* In2HfCl2Br4(110) surface [C2/m], 11.7 Å thin film: r2SCAN surface ionization energy 6.5 eV
* Pb4SnSe5(100) surface [C2/m], 6.2 Å thin film: r2SCAN+rVV10 surface ionization energy 4.5 eV
* Ba3SrMo4O16 [P1], (01-1) surface, ending in 2 Ba over 2 O, from the bulk band edges: r2SCAN surface ionization energy 5.7 eV
* Tl2TiF6(01-11) surface [P-3m1], 2 F termination above F, from the bulk band edges: HSE06 surface ionization energy 8.7 eV
* Sr3BiN(110) surface [Pm-3m], half a layer of Sr termination above SrBiN, from the bulk band edges: r2SCAN+rVV10 (remark: The ionisation energy lies outside the usual range, so it may be wrong) surface ionization energy 1.7 eV
* β-RbCrCl3 [C2/m], (110) surface, 12.0 Å film: HSE06 (remark: not the ground state) surface ionization energy 5.2 eV
* ordered Ga0.5Al0.5F3(01-12) surface [R-3], F termination above 2 F, from the bulk band edges: r2SCAN surface ionization energy 12.2 eV
* Cu2MgSnSe4 [I-4], (001) surface, ending in Sn (out of CuSn) over 2 Se, from the bulk band edges: HSE06 surface ionization energy 5.5 eV
* BeHgZnTe3(010) surface [Imm2], 4.3 Å thin film: sX-LDA surface ionization energy 5.6 eV
* PbTi3O7(100) surface [P2_1/m], half a layer of Pb termination above O, from the bulk band edges: r2SCAN surface ionization energy 5.6 eV
* AgIn2SbTe2(100) surface [Cmc2_1], 13.7 Å thin film: r2SCAN surface ionization energy 4.6 eV
* MoSTe [Pmmn], atomically thin sheet, 1-layer slab: HSE06+D3 surface ionization energy 5.5 eV
* ordered Sn0.125Ge0.875P2(100) surface [P2/m]: r2SCAN surface ionization energy 5.6 eV
* α-P3N5(100) surface [C2/c], PN2 termination above PN, PN2 and N, from the bulk band edges: HSE06 surface ionization energy 7.4 eV
* Ba5Ru2O10(10-10) surface [P6_3/mmc], half a layer of Ba4O2 termination above 2 O, from the bulk band edges: r2SCAN surface ionization energy 3.2 eV
* GaAs(110) surface: r2SCAN+rVV10 surface ionization energy 5.2 eV [lab value: surface ionisation energy = 5.56 eV ((110) face)]
* ZnBeSe2(010) surface [Pna2_1], Se termination above ZnBe, pattern: 2 of 2 that end so, from the bulk band edges: r2SCAN surface ionization energy 6.0 eV
* Ta2W2MoS10, atomically thin sheet: HSE06 ionization energy 6.1 eV
* β-PbO2(110) surface: r2SCAN+rVV10 surface ionization energy 7.8 eV
* CaAlIO6(0001) surface [P312]: r2SCAN surface ionization energy 5.0 eV
* C18H10Cl8CuF4N2S2(001) surface [P-1], Cl (out of CCl) termination above H, H (out of CH), CuC (out of CuC2), C (out of CH), N and C, from the bulk band edges: r2SCAN+rVV10 surface ionization energy 6.2 eV
* NaPb2IO6(10-1) surface [P2_1/c], O termination above O and O, from the bulk band edges: HSE06 surface ionization energy 6.5 eV
* HgZn4S3Se2(100) surface [Imm2], 7.9 Å thin film: MS0 surface ionization energy 5.8 eV
* AuIn5Te8(100) surface [C2], InTe2 termination above Te, from the bulk band edges: r2SCAN+rVV10 surface ionization energy 4.7 eV